DFT results

argyrodite Ag7PSe6 by r2SCAN shifted to the HSE06 gap => direct-transition absorption coefficient α(589 nm) 5.4 per μm, maximum theoretical PV efficiency for a 0.5-micrometer-thick absorber (direct absorption only) 30.7 %
rock-salt magnesium sulfide [Fm-3m], anion: S by r²SCAN => energy change on hydrolysis to give H2S -0.43 eV per H₂O